tetragonal SmNi2Sb2 in P4/nmm, no. 129 | DFT (r2SCAN) | reflectance at 450 nm: 47 % | reflectance at 550 nm: 51 % | reflectance at 633 nm: 53 % | reflectance at 650 nm: 53 %
orthorhombic Mg14NiCu in Amm2, no. 38 | DFT (r2SCAN) | nickel 3d occupation number per atom: 9.1 | Ni 3d-band center vs. EF (occupied states): -1.36 eV | copper 3d occupation number per atom: 9.9 | Cu 3d-band center vs. EF (occupied states): -3.07 eV
hexagonal CeCuSi in P63/mmc, no. 194 | DFT (r2SCAN) | modulus of elasticity in shear: 52 GPa | Young's modulus: 129 GPa
hexagonal Zr3Ti3NiSb2 in P-62m, no. 189 | DFT (r2SCAN) | worst-axis ρ0λ: 75.7 ×10⁻¹⁶ Ω m²
rhombohedral Ba2YbBiO6 in R-3, no. 148, temperature: 300 K | DFT (r2SCAN) | intragranular κ_lat along the a axis (grain size 100 nm): 1.9 W m⁻¹ K⁻¹ | b-axis lattice thermal conductivity of a single 100 nm grain: 1.9 W m⁻¹ K⁻¹ | phonon thermal conductivity in the c direction inside one 100 nm grain: 2.1 W m⁻¹ K⁻¹
tetragonal MgHgTe2 in P-4m2, no. 115, temperature: 300 K | r2SCAN+rVV10 | κL: 1.2 W m⁻¹ K⁻¹ | isotopically pure κph: 1.2 W m⁻¹ K⁻¹ | phonon thermal conductivity κph in grains of size 100 nm: 0.86 W m⁻¹ K⁻¹ | lattice heat diffusivity: 1.0 mm²/s | volumetric specific heat at constant volume: 1.17 MJ/(m³ K) | heat-capacity-weighted phonon–phonon linewidth in per cent of frequency: 4.6
trigonal NaPrGeTeS2 in P3m1, no. 156 | r2SCAN+rVV10 | bulk modulus B0: 41 GPa
beta-MnO2(100) surface, O termination above Mn, from the bulk band edges | hybrid DFT (HSE06) | surface ionization potential (IP): 8.66 eV